First-principles data

Compound, Space group, Case, Theory, Remark, Net magnetic moment [μB per atom]
Cs2K2NiO4, No. 8, -, GGA-PBEsol, -, 0.2
CoSi (cobalt monosilicide), No. 62, "(100) facet, slab thickness = 5.3 Å", rMS-RPBEl, -, 0.5
CdNp2F11, No. 72, -, r2SCAN+U, -, 0.4
GeSi5, No. 51, -, r2SCAN+rVV10, -, 0.0
KNaMnO2, Cccm, -, r2SCAN+U, -, 0.0
Na2Th2Ir5Si5, No. 129, -, r2SCAN+rVV10, -, 0.0
LiIrTeO6, No. 163, -, r²SCAN, -, 0.0
β-pyrochlore CsOs2O6, -, -, AM05, -, 0.0
Zn2MnSe3, No. 9, -, r²SCAN, -, 0.0
Pd6In2B, No. 225, -, r²SCAN, -, 0.0
C12H16I3KMnO15, No. 1, -, r2SCAN+U+rVV10, -, 0.1
Co2Pt7, No. 193, -, r²SCAN, the magnetic order is undecided, 0.7
CuFe2InSe4, No. 121, -, r²SCAN, -, 0.0
ZnAl3, No. 221, -, r²SCAN, -, 0.0
MnCO3 (manganese carbonate), No. 13, -, r2SCAN+U, -, 0.0
K2MgVBr6, No. 14, -, r2SCAN+U+rVV10, -, 0.3
Sc4CBiSb, Cmcm, -, r²SCAN, -, 0.2
Cd3Al2Si3O12, No. 230, -, PBE0, -, 0.0
La2(CN2)3, No. 167, -, HSE06, -, 0.0
Al15Sn8SbO32, No. 1, -, r2SCANh, -, 0.0
MnIrP8, P-1, -, r²SCAN, -, 0.0
Sc3Au4, No. 139, -, r²SCAN, -, 0.0
β-chromium oxyhydroxide, No. 31, -, r2SCAN+U, -, 0.0
KCuBr3, No. 14, -, r2SCAN+rVV10, -, 0.0